- CdMgTe2 (No. 31), n-type carriers: r2SCAN + spin-orbit coupling highest power factor over relaxation time (with a coefficient of at least 100 microvolt per K, 600 K) 4.3 ×10¹⁰ W/(m K² s)
- SnCa5S6 (No. 12), n-type carriers: r2SCAN + spin-orbit coupling highest power factor over relaxation time (300 K) 11 ×10¹⁰ W/(m K² s), highest power factor over relaxation time (600 K) 30 ×10¹⁰ W/(m K² s), highest power factor over relaxation time (900 K) 50 ×10¹⁰ W/(m K² s)
- K2NaAlP2 (Ibam), holes: HSE06 + spin-orbit coupling highest power factor over relaxation time (300 K) 9.4 ×10¹⁰ W/(m K² s), highest power factor over relaxation time (600 K) 20 ×10¹⁰ W/(m K² s), highest power factor over relaxation time (900 K) 30 ×10¹⁰ W/(m K² s)
- yttrium orthotantalate (No. 14), n-type carriers: r2SCAN + spin-orbit coupling highest power factor over relaxation time (300 K) 20 ×10¹⁰ W/(m K² s), highest power factor over relaxation time (600 K) 38 ×10¹⁰ W/(m K² s), highest power factor over relaxation time (900 K) 49 ×10¹⁰ W/(m K² s)
- FePTe (No. 14), n-type carriers: r2SCAN + spin-orbit coupling (remark: The undoped crystal's own electrons and holes change the coefficient by 10 μV/K or more up to 10¹⁹ per cm³ at 900 K, and the second set's often at heavier doping and lower temperature too. Those values hang on the gap, and on giving electrons and holes the same relaxation time. r2SCAN usually makes a gap too narrow) highest power factor over relaxation time (300 K) 37 ×10¹⁰ W/(m K² s), highest power factor over relaxation time (600 K) 57 ×10¹⁰ W/(m K² s), highest power factor over relaxation time (900 K) 65 ×10¹⁰ W/(m K² s)
- Ag2S (P212121), electrons: HSE06 + spin-orbit coupling highest power factor over relaxation time (300 K) 2.3 ×10¹⁰ W/(m K² s), highest power factor over relaxation time (600 K) 4.6 ×10¹⁰ W/(m K² s), highest power factor over relaxation time (900 K) 7.2 ×10¹⁰ W/(m K² s)
- pyrochlore-type lanthanum zirconium oxide, n-type carriers: r2SCAN + spin-orbit coupling highest power factor over relaxation time (300 K) 5.5 ×10¹⁰ W/(m K² s), highest power factor over relaxation time (600 K) 12 ×10¹⁰ W/(m K² s), highest power factor over relaxation time (900 K) 15 ×10¹⁰ W/(m K² s)
- BiMgSrF (No. 129), p-type carriers: r2SCAN + spin-orbit coupling (remark: The undoped crystal's own electrons and holes change the coefficient by 10 μV/K or more up to 10¹⁸ per cm³ at 900 K, and the second set's often at heavier doping and lower temperature too. Those values hang on the gap, and on giving electrons and holes the same relaxation time. r2SCAN usually makes a gap too narrow. HSE06 gives these bands a gap of 0.78 eV) highest power factor over relaxation time (with a coefficient of at least 100 microvolt per K, 300 K) 5.4 ×10¹⁰ W/(m K² s), highest power factor over relaxation time (with a coefficient of at least 100 microvolt per K, 600 K) 26 ×10¹⁰ W/(m K² s)
- GaInF4 (No. 15), n-type carriers: HSE06 + spin-orbit coupling highest power factor over relaxation time (300 K) 12 ×10¹⁰ W/(m K² s), highest power factor over relaxation time (600 K) 31 ×10¹⁰ W/(m K² s), highest power factor over relaxation time (900 K) 53 ×10¹⁰ W/(m K² s)
- SnZn2GeP4 (No. 82), n-type carriers: HSE06 + spin-orbit coupling highest power factor over relaxation time (with a coefficient of at least 100 microvolt per K, 300 K) 17 ×10¹⁰ W/(m K² s)
- Zn2SeS (P-4m2), electrons: HSE06 + spin-orbit coupling highest power factor over relaxation time (300 K) 1.7 ×10¹⁰ W/(m K² s), highest power factor over relaxation time (600 K) 4.6 ×10¹⁰ W/(m K² s), highest power factor over relaxation time (900 K) 8.2 ×10¹⁰ W/(m K² s)
- AgCu2AsS4 (I-42m), electrons: HSE06 + spin-orbit coupling highest power factor over relaxation time (with a coefficient of at least 100 microvolt per K, 300 K) 6.5 ×10¹⁰ W/(m K² s)
- Ga2BaO3S (No. 44), p-type carriers: HSE06 + spin-orbit coupling (remark: The holes are so heavy that they may hop rather than move in bands, which the calculation assumes) highest power factor over relaxation time (300 K) 7.8 ×10¹⁰ W/(m K² s), highest power factor over relaxation time (600 K) 5.7 ×10¹⁰ W/(m K² s), highest power factor over relaxation time (900 K) 6.5 ×10¹⁰ W/(m K² s)
- LaInGeS4 (P21), electrons: r2SCAN + spin-orbit coupling highest power factor over relaxation time (300 K) 10 ×10¹⁰ W/(m K² s), highest power factor over relaxation time (600 K) 18 ×10¹⁰ W/(m K² s), highest power factor over relaxation time (900 K) 22 ×10¹⁰ W/(m K² s)
- cubic zinc thioindate, n-type carriers: r2SCAN + spin-orbit coupling highest power factor over relaxation time (with a coefficient of at least 100 microvolt per K, 300 K) 1.6 ×10¹⁰ W/(m K² s), highest power factor over relaxation time (with a coefficient of at least 100 microvolt per K, 600 K) 25 ×10¹⁰ W/(m K² s)
- Al4C2SeS (I-4), holes: r2SCAN + spin-orbit coupling highest power factor over relaxation time (300 K) 25 ×10¹⁰ W/(m K² s), highest power factor over relaxation time (600 K) 70 ×10¹⁰ W/(m K² s), highest power factor over relaxation time (900 K) 110 ×10¹⁰ W/(m K² s)